* strontium lanthanum oxide (SrLa2O4) [Fd-3m]: hybrid DFT (HSE06) calculated energy band gap 5.14 eV
* hafnium zirconium gold antimonide (Hf3Zr3AuSb2) [P-62m]: DFT (r2SCAN) calculated energy band gap 0.00 eV